Simulation summary

crystal  space group  system  theory  result
(110) In₃Sc₂La surface  P4/mmm  thickness t = 10.2 Å  r2SCAN  mean distance to the nearest neighbour 3.113 Å; distance between the film's outermost nuclei 8.177 Å; shortest distance between two atoms 3.008 Å
CaLaCuTe2Se  Cmcm  -  r2SCAN+rVV10  field gradient Vzz (Ca) -1.37 ×10²¹ V/m²; field gradient's asymmetry (Ca) 0.73; quadrupole coupling size (Ca) 1.36 MHz; highest NQR line (Ca) 0.274 MHz; field gradient Vzz (La) -2.61 ×10²¹ V/m²; field gradient's asymmetry (La) 0.10